{"formula": "BiZn(OH)Te2·5H2O", "sg": "Cm", "xc": "optB86b-vdW", "calculated band gap [eV]": 1.1}